Calculated properties

Formula; Theory; Electron barrier from the lower sheet into the upper [eV]
1L-WTeS/1L-In2Se3-oct; r2SCAN+rVV10 with HSE06 band edges; 0.795